{"formula": "trigonal Fe8Mo3Nb", "sg": "P3m1, trigonal", "xc": "r²SCAN", "formation energy per atom [eV/atom]": 0.09}
{"formula": "Ag2GaBSe4", "sg": "P1", "case": "no spin", "xc": "r2SCAN+rVV10", "formation energy per atom [eV/atom]": -0.32}
{"formula": "tetragonal ZnPd3La2P4", "sg": "P-4m2, tetragonal", "xc": "r²SCAN", "formation energy per atom [eV/atom]": -0.99}
{"formula": "orthorhombic Pd3Ca4Si", "sg": "Pmm2, orthorhombic", "xc": "r²SCAN", "formation energy per atom [eV/atom]": -0.65}
{"formula": "cubic InLuFr2I6", "sg": "Fm-3m, cubic", "xc": "r²SCAN", "formation energy per atom [eV/atom]": -1.58}
{"formula": "trigonal CaH2Te2", "sg": "P-3m1, trigonal", "xc": "LDA", "remark": "doubtful: it includes the strain energy of another functional's geometry", "formation energy per atom [eV/atom]": -0.49}
{"formula": "CaV4S8", "sg": "Cm", "xc": "r²SCAN", "formation energy per atom [eV/atom]": -1.31}
{"formula": "tetragonal SnZnPb2Te4", "sg": "P4/mmm, tetragonal", "xc": "PET-MAD-S 1.6 (machine-learned potential)", "formation energy per atom [eV/atom]": -0.33}
{"formula": "tetragonal AlCu6Ge", "sg": "P4/mmm, tetragonal", "xc": "r2SCAN+rVV10", "formation energy per atom [eV/atom]": -0.08}
{"formula": "trigonal Pd2LaCaAs2", "sg": "P-3m1, trigonal", "xc": "r²SCAN", "formation energy per atom [eV/atom]": -1.26}
{"formula": "trigonal SnSiTe3", "sg": "P-31m, trigonal", "xc": "r2SCAN+rVV10", "formation energy per atom [eV/atom]": -0.19}
{"formula": "monoclinic ZrMnLi2Se4", "sg": "P2/m, monoclinic", "case": "spins ferromagnetic", "xc": "r²SCAN", "formation energy per atom [eV/atom]": -1.38}
{"formula": "tetragonal AgTmTe2", "sg": "P-421m, tetragonal", "xc": "r2SCAN+rVV10", "formation energy per atom [eV/atom]": -1.05}
{"formula": "rhombohedral VZr3C2N2", "sg": "R-3m, rhombohedral", "xc": "GGA-PBEsol", "remark": "not the ground state; doubtful", "formation energy per atom [eV/atom]": -1.18}
{"formula": "Rb2PuBr4Cl2", "sg": "C2/m", "xc": "r2SCAN+rVV10", "formation energy per atom [eV/atom]": -1.99}
{"formula": "orthorhombic CaSr4Ba", "sg": "Amm2, orthorhombic", "xc": "PET-OMat-S (machine-learned potential)", "formation energy per atom [eV/atom]": 0.02}
{"formula": "NaNO2", "sg": "Imm2", "lab value": "formation enthalpy = -359 kJ/mol (rhombic, 298 K)", "xc": "optB88-vdW", "formation energy per atom [eV/atom]": -1.02}
{"formula": "CuGa3Sb2Se2", "sg": "P-4m2", "xc": "GGA-PBEsol", "formation energy per atom [eV/atom]": -0.24}
{"formula": "monoclinic La8As4Se3", "sg": "C2/m, monoclinic", "xc": "r2SCAN+rVV10", "formation energy per atom [eV/atom]": -1.90}
{"formula": "TlSbB2O6", "sg": "Cc", "xc": "r²SCAN", "formation energy per atom [eV/atom]": -1.98}
{"formula": "rhombohedral VNa3O3Se", "sg": "R3c, rhombohedral", "xc": "r²SCAN", "formation energy per atom [eV/atom]": -2.07}
{"formula": "orthorhombic In2BiSe4", "sg": "Imma, orthorhombic", "xc": "r2SCAN+rVV10", "formation energy per atom [eV/atom]": -0.51}
{"formula": "triclinic AgCuMo8", "sg": "P-1, triclinic", "xc": "GGA-PBEsol", "formation energy per atom [eV/atom]": 0.30}
{"formula": "TiRhCoPb", "sg": "F-43m", "xc": "r²SCAN", "remark": "not the ground state", "formation energy per atom [eV/atom]": -0.27}
{"formula": "tetragonal AlZn2Sc2", "sg": "P4/mbm, tetragonal", "xc": "SG4", "remark": "doubtful: it includes the strain energy of another functional's geometry", "formation energy per atom [eV/atom]": -0.38}
{"formula": "Pt3Cd", "sg": "Pm-3m", "xc": "r²SCAN", "formation energy per atom [eV/atom]": -0.24}
{"formula": "L10 HgPt", "xc": "MS2", "formation energy per atom [eV/atom]": -0.05}
{"formula": "tetragonal BSi2P", "sg": "I-42d, tetragonal", "xc": "RPA@r2SCAN", "formation energy per atom [eV/atom]": -0.22}
{"formula": "YF3", "sg": "Cmcm", "lab value": "YF3 (Pnma): formation enthalpy = -1718.8 kJ/mol (298 K)", "xc": "r²SCAN", "formation energy per atom [eV/atom]": -4.46}
{"formula": "La5YSe4", "sg": "I4/m", "xc": "PET-OMat-S (machine-learned potential)", "formation energy per atom [eV/atom]": -1.32}
{"formula": "orthorhombic Fe2DyB6", "sg": "Immm, orthorhombic", "xc": "r²SCAN", "formation energy per atom [eV/atom]": -0.46}
{"formula": "monoclinic VCdI4", "sg": "C2/m, monoclinic", "xc": "r2SCAN+U+rVV10", "formation energy per atom [eV/atom]": -0.74}